Calculated properties

- Ca3(BH4)3(BO3) in Cmc2_1, orthorhombic: r²SCAN (remark: signs depend on the cell's orientation) optical-phonon contribution to the Pockels tensor element r13 -0.34 pm/V, optical-phonon contribution to the Pockels tensor element r51 -0.14 pm/V, optical-phonon contribution to the Pockels tensor element r33 0.19 pm/V, optical-phonon contribution to the Pockels tensor element r42 -0.10 pm/V, optical-phonon contribution to the Pockels tensor element r23 -0.13 pm/V
- La3Pt4Al7 in C2/m, monoclinic: r²SCAN ε″ (interband, 3 eV) 11, ε″ (interband, 5 eV) 8.3
- La4Ag2Au5 in P2/m, monoclinic: r²SCAN N(E_F) including spin-orbit coupling 0.68 per eV per atom
- BaSr2Al4 in Immm: r²SCAN nearest-neighbour Al–Al distance 2.64 Å, NN Sr–Al separation 3.45 Å, NN Ba–Al separation 3.67 Å
- Ho(SeO3)Cl in Pnma, at 600 K: r²SCAN median heat-carrier speed in the least thermally conductive direction 1.5 km/s, median relaxation time of heat-carrying phonons along the lowest-κ direction 4.1 ps
- BGO (Bi4Ge3O12): r²SCAN piezoelectric stress coefficient e_33 maximized over crystal orientation 0.04 C m⁻², maximum d_33 over all directions 0.4 pC/N, highest piezoelectric d constant for shear deformation 0.8 pC/N, abs(d_h) 0.0 pC/N, maximum longitudinal piezoelectric voltage coefficient 3.2 mV m/N, square of the maximum thickness-mode electromechanical coupling factor 0.0 %
- ordered TiSi0.5Ge0.5 in P2/m, monoclinic: HSE lowest zone-center optical phonon frequency (negative if imaginary) 95.69 cm^-1
- YGaIrO6 in P-31c, trigonal: r²SCAN elastic constant C11 288 GPa, elastic constant C12 142 GPa, elastic constant C13 115 GPa, elastic constant C33 188 GPa, elastic constant C44 80.2 GPa, elastic constant C15 22.1 GPa